First-principles data

Al5B2P2N5 (R3m)
functional: PET-MAD-S 1.6 (machine-learned potential)
cell volume V (hexagonal axes, 42 atoms): 464.5 Å³

Zr$_{3}$Au$_{3}$Cu$_{2}$ (P$\bar{6}$2m)
functional: HSE06
volume of the conventional unit cell (Z = 1): 144.4 Å³
volume per atom: 18.05 Å³

La$_{9}$Al$_{3}$N$_{2}$ (P$\bar{3}$m1)
functional: r²SCAN
unit cell volume (14 atoms): 391.4 Å³

MgMnSSe (Pmm2)
functional: LDA
remark: not the ground state
cell volume: 92.02 Å³
number of formula units Z: 1